DFT results

[SevenNet-l3i5 (machine-learned potential)] RuCoPtSi6 (space group Imm2): cell volume V (18 atoms) = 262.1 Å³, volume per atom = 14.56 Å³